Simulation summary

Compound & Space group & Functional & Result \\
\hline
ordered AgI$_{0.5}$Br$_{0.5}$ & P4/mmm, no. 123 & LAK & cell volume V 115.6 Å³; number of atoms in the cell 4 \\
TaNbRuN$_{3}$ & Amm2, no. 38 & DFT (PBEsol) & unit cell volume 126.8 Å³; number of atoms in the cell 12; volume per atom 10.57 Å³ \\
YInTe$_{3}$ & Cmc2$_{1}$, no. 36 & HSE06+D3 & conventional cell volume 648.0 Å³; number of formula units Z 4 \\
LaMg$_{8}$Ir$_{4}$ & I4/mmm, no. 139 & r2SCAN meta-GGA & volume of the unit cell (Z = 2) 481.3 Å³ \\